r2SCAN+rVV10 run on C3H4EuN4O3 (P21/c) finished: average Bader charge of Eu = 1.69 e, average Bader charge of C = 2.01 e, average Bader charge of O = -1.31 e, average Bader charge of N = -1.42 e, average Bader charge of H = 0.48 e
r2SCAN run on silver hexafluorophosphate (Fm-3m) finished: average Bader charge of Ag = 0.91 e, average Bader charge of P = 4.00 e, average Bader charge of F = -0.82 e